r2SCAN+rVV10 gives Ag2CdPbSe2Te2 [Fmm2] a cell volume V of 995.6 Å³ and a number of atoms in the cell of 32.
DFT (r2SCAN) gives Ni₆CoO₈ [Immm, #71] a cell volume V of 283.2 Å³, a number of atoms in the cell of 30 and a volume per atom of 9.440 Å³.
MACE-MPA-0 (machine-learned potential) gives GaNbO4 [Cmmm] a cell volume V (Z = 2) of 136.7 Å³ and a volume per atom of 11.39 Å³.
PBE+D3(BJ) predicts that MoSTe [P3̄m1, #164] has a cell volume V (Z = 2) of 123.3 Å³.
DFT-PBEsol gives HfNbTi₂Si₄ [Pmmm, #47] a cell volume V (8 atoms) of 122.2 Å³.
TM gives HgCd₂S₃ [I4̄m2, #119] a cell volume V of 305.3 Å³ and a number of atoms in the cell of 12.
r2SCAN+SOC predicts that Rb2KWS4 [I-42m] has a cell volume V of 494.4 Å³ and a number of formula units Z of 2.
DFT-PBEsol predicts that YBi₂ [Cmce, #64] has a cell volume V of 701.5 Å³ and a number of formula units Z of 8.